Calculations on Ir2Zn3Al8 [Cmmm] with r²SCAN yield a plasma frequency of 5.23 eV, a rms Fermi velocity of 7.23 ×10⁵ m/s, a resistivity times mean free path of 13.7 ×10⁻¹⁶ Ω m², a lowest plasma frequency of 4.46 eV, a highest plasma frequency of 6.17 eV and a resistivity times mean free path along best axis of 10.2 ×10⁻¹⁶ Ω m².
Calculations on Pd5In2Al [Pbam] with r²SCAN yield a plasma frequency of 4.02 eV, a rms Fermi velocity of 5.39 ×10⁵ m/s, a resistivity times mean free path of 17.6 ×10⁻¹⁶ Ω m², a lowest plasma frequency of 3.70 eV, a highest plasma frequency of 4.23 eV and a resistivity times mean free path along best axis of 15.4 ×10⁻¹⁶ Ω m².
Calculations on VCr4Mn5 [P4/mmm] with r²SCAN yield a plasma frequency of 4.60 eV, a rms Fermi velocity of 4.67 ×10⁵ m/s, a resistivity times mean free path of 11.9 ×10⁻¹⁶ Ω m², a lowest plasma frequency of 4.28 eV, a highest plasma frequency of 4.76 eV and a resistivity times mean free path along best axis of 10.5 ×10⁻¹⁶ Ω m².
With r²SCAN, we obtain for Ca3Cu4Ga2 [C2/m] a plasma frequency of 3.80 eV, a rms Fermi velocity of 4.55 ×10⁵ m/s, a resistivity times mean free path of 17.8 ×10⁻¹⁶ Ω m², a lowest plasma frequency of 3.01 eV, a highest plasma frequency of 4.46 eV and a resistivity times mean free path along best axis of 12.8 ×10⁻¹⁶ Ω m².
Calculations on CaCu4Ga [P-6m2, hexagonal] with r²SCAN yield a plasma frequency of 6.35 eV, a rms Fermi velocity of 8.32 ×10⁵ m/s, a resistivity times mean free path of 10.8 ×10⁻¹⁶ Ω m², a lowest plasma frequency of 5.55 eV, a highest plasma frequency of 7.71 eV and a resistivity times mean free path along best axis of 7.75 ×10⁻¹⁶ Ω m².
Calculations on Sc2ZrAl5 [I4/mmm, tetragonal] with r²SCAN yield a plasma frequency of 3.55 eV, a rms Fermi velocity of 4.88 ×10⁵ m/s, a resistivity times mean free path of 20.6 ×10⁻¹⁶ Ω m², a lowest plasma frequency of 2.58 eV, a highest plasma frequency of 3.95 eV and a resistivity times mean free path along best axis of 17.5 ×10⁻¹⁶ Ω m².
With r²SCAN, we obtain for SmRh4B4 [P42/nmc, tetragonal] a plasma frequency of 3.67 eV, a rms Fermi velocity of 3.51 ×10⁵ m/s, a resistivity times mean free path of 14.1 ×10⁻¹⁶ Ω m², a lowest plasma frequency of 2.82 eV, a highest plasma frequency of 4.02 eV and a resistivity times mean free path along best axis of 12.2 ×10⁻¹⁶ Ω m².
With r²SCAN, we obtain for Dy3Zn11 [Immm, orthorhombic] a plasma frequency of 4.18 eV, a rms Fermi velocity of 5.37 ×10⁵ m/s, a resistivity times mean free path of 16.3 ×10⁻¹⁶ Ω m², a lowest plasma frequency of 3.49 eV, a highest plasma frequency of 5.17 eV and a resistivity times mean free path along best axis of 11.4 ×10⁻¹⁶ Ω m².
With r²SCAN, we obtain for UCuGa [P63/mmc, hexagonal] a plasma frequency of 2.65 eV, a rms Fermi velocity of 2.35 ×10⁵ m/s, a resistivity times mean free path of 18.5 ×10⁻¹⁶ Ω m², a lowest plasma frequency of 1.98 eV, a highest plasma frequency of 3.63 eV and a resistivity times mean free path along best axis of 10.7 ×10⁻¹⁶ Ω m².
With r²SCAN, we obtain for BaRh2Ga3 [Cmcm, orthorhombic] a plasma frequency of 3.30 eV, a rms Fermi velocity of 4.53 ×10⁵ m/s, a resistivity times mean free path of 21.7 ×10⁻¹⁶ Ω m², a lowest plasma frequency of 3.24 eV, a highest plasma frequency of 3.34 eV and a resistivity times mean free path along best axis of 21.5 ×10⁻¹⁶ Ω m².
Calculations on Y3Ni2Ga2 [Pbcm, orthorhombic] with r²SCAN yield a plasma frequency of 1.99 eV, a rms Fermi velocity of 1.98 ×10⁵ m/s, a resistivity times mean free path of 26.5 ×10⁻¹⁶ Ω m², a lowest plasma frequency of 1.93 eV, a highest plasma frequency of 2.07 eV and a resistivity times mean free path along best axis of 25.2 ×10⁻¹⁶ Ω m².
With r²SCAN, we obtain for ordered Ba0.1875Ca0.8125 [Amm2, orthorhombic] a plasma frequency of 1.59 eV, a rms Fermi velocity of 2.23 ×10⁵ m/s, a resistivity times mean free path of 46.7 ×10⁻¹⁶ Ω m², a lowest plasma frequency of 1.51 eV, a highest plasma frequency of 1.64 eV and a resistivity times mean free path along best axis of 44.4 ×10⁻¹⁶ Ω m².
Calculations on Ag2V3SbS6 [Amm2, orthorhombic] with r²SCAN yield a plasma frequency of 1.64 eV, a rms Fermi velocity of 1.79 ×10⁵ m/s, a resistivity times mean free path of 34.6 ×10⁻¹⁶ Ω m², a lowest plasma frequency of 1.33 eV, a highest plasma frequency of 2.10 eV and a resistivity times mean free path along best axis of 21.3 ×10⁻¹⁶ Ω m².
Calculations on TiPt14Cu [P4/mmm, tetragonal] with r²SCAN yield a plasma frequency of 4.60 eV, a rms Fermi velocity of 3.17 ×10⁵ m/s, a resistivity times mean free path of 8.23 ×10⁻¹⁶ Ω m², a lowest plasma frequency of 4.17 eV, a highest plasma frequency of 4.81 eV and a resistivity times mean free path along best axis of 7.77 ×10⁻¹⁶ Ω m².
With r²SCAN, we obtain for Li2NiPdH6 [Fm-3m, cubic] a plasma frequency of 5.73 eV, a rms Fermi velocity of 8.91 ×10⁵ m/s and a resistivity times mean free path of 13.6 ×10⁻¹⁶ Ω m².
Calculations on Co4In [I4/m, tetragonal] with r²SCAN yield a plasma frequency of 6.45 eV, a rms Fermi velocity of 5.35 ×10⁵ m/s, a resistivity times mean free path of 9.07 ×10⁻¹⁶ Ω m², a lowest plasma frequency of 6.37 eV, a highest plasma frequency of 6.60 eV and a resistivity times mean free path along best axis of 7.45 ×10⁻¹⁶ Ω m².
Calculations on ScCu6Al [Pm-3, cubic] with r²SCAN yield a plasma frequency of 4.12 eV, a rms Fermi velocity of 6.36 ×10⁵ m/s and a resistivity times mean free path of 20.3 ×10⁻¹⁶ Ω m².
With r²SCAN, we obtain for Y4RhAl [F-43m] a plasma frequency of 1.26 eV, a rms Fermi velocity of 1.69 ×10⁵ m/s and a resistivity times mean free path of 57.7 ×10⁻¹⁶ Ω m².
Calculations on CaY2 [P-3m1] with r²SCAN yield a plasma frequency of 1.72 eV, a rms Fermi velocity of 2.66 ×10⁵ m/s, a resistivity times mean free path of 45.3 ×10⁻¹⁶ Ω m², a lowest plasma frequency of 0.60 eV, a highest plasma frequency of 2.07 eV and a resistivity times mean free path along best axis of 31.6 ×10⁻¹⁶ Ω m².
Calculations on Ca3Au2Bi [P-3m1] with r²SCAN yield a plasma frequency of 2.55 eV, a rms Fermi velocity of 4.99 ×10⁵ m/s, a resistivity times mean free path of 41.7 ×10⁻¹⁶ Ω m², a lowest plasma frequency of 1.95 eV, a highest plasma frequency of 2.81 eV and a resistivity times mean free path along best axis of 35.4 ×10⁻¹⁶ Ω m².
With r²SCAN, we obtain for La6Rh3Ag [P21/m] a plasma frequency of 1.62 eV, a rms Fermi velocity of 2.39 ×10⁵ m/s, a resistivity times mean free path of 49.0 ×10⁻¹⁶ Ω m², a lowest plasma frequency of 1.34 eV, a highest plasma frequency of 1.91 eV and a resistivity times mean free path along best axis of 38.7 ×10⁻¹⁶ Ω m².
Calculations on BiTi8O7 [Cmmm] with r²SCAN yield a plasma frequency of 2.41 eV, a rms Fermi velocity of 2.50 ×10⁵ m/s, a resistivity times mean free path of 23.8 ×10⁻¹⁶ Ω m², a lowest plasma frequency of 1.43 eV, a highest plasma frequency of 2.97 eV and a resistivity times mean free path along best axis of 15.3 ×10⁻¹⁶ Ω m².
Calculations on SrNi5P3 [Cmcm, orthorhombic] with r²SCAN yield a plasma frequency of 2.63 eV, a rms Fermi velocity of 2.75 ×10⁵ m/s, a resistivity times mean free path of 21.4 ×10⁻¹⁶ Ω m², a lowest plasma frequency of 2.15 eV, a highest plasma frequency of 3.21 eV and a resistivity times mean free path along best axis of 15.4 ×10⁻¹⁶ Ω m².
Calculations on LaMg2PtSi [I4mm, tetragonal] with r²SCAN yield a plasma frequency of 4.44 eV, a rms Fermi velocity of 6.74 ×10⁵ m/s, a resistivity times mean free path of 17.1 ×10⁻¹⁶ Ω m², a lowest plasma frequency of 4.15 eV, a highest plasma frequency of 4.97 eV and a resistivity times mean free path along best axis of 15.9 ×10⁻¹⁶ Ω m².